Simulation summary

r²SCAN+rVV10 predicts that orthorhombic GePb2S5Sb (space group Cmc21, no. 36) has a S 3p projected DOS at the Fermi level (states/eV per S atom) of 0.050.
r²SCAN with HSE06's shift gives a-Si-H-N (29 at.% H and 16 at.% N, balance Si, 1.936 g/cm3) (remark: a learned potential made the glass; this method failed a lab check: refractive index) a real part of the refractive index at 633 nm of 2.967.
HSE06 predicts that BiICl2 (space group Cmcm) has a theoretical smallest valence-to-conduction band separation at the same k-point of 2.98 eV and a theoretical electronic band gap E_g with SOC included of 2.08 eV.
r²SCAN with HSE06 band edges gives an O_i center in monoclinic Ca2O7Ta2 (space group C2/m, no. 12) a ZPL of the conduction-band-to-defect transition (initial charge state 0) of 3.16 eV and a classical energy barrier to non-radiative electron capture by the defect in charge state 0 of 0.00 eV.
r2SCAN predicts that a (011)-oriented surface of orthorhombic GeSi7Ti4 (space group I212121, no. 24) (a half layer of TiGeSi termination above TiSi2) has an electron work function of 4.21 eV.
r2SCAN predicts that triclinic CdMgS3Zn (space group P1, no. 1) has an electron band mass of 0.22 m_0.
r2SCAN gives tetragonal AuBa2Mg (space group P4/mmm, no. 123) an average atomic basin volume of barium from Bader analysis of 31.5 Å³, an average atomic basin volume of magnesium from Bader analysis of 44.0 Å³ and an average atomic basin volume of gold from Bader analysis of 38.8 Å³.
r2SCAN gives Zr6VGa2 (space group P-62m) a V_zz(V) of -1.27 ×10²¹ V/m², an electric field gradient asymmetry η at the vanadium nucleus of 0.00, an absolute value of eQV_zz/h at the vanadium nucleus of 1.60 MHz, a highest pure quadrupole resonance frequency of vanadium of 0.343 MHz, a V_zz(Ga) of 2.06 ×10²¹ V/m² and an electric field gradient asymmetry η at the gallium nucleus of 0.00.